Simulation summary

[Meep, on r²SCAN+rVV10] ZnSnBi2 (space group I-42d): contrast for dense lines and spaces on the mask = 93.0 %, mask-induced best-focus difference between two pitches = 15.5 nm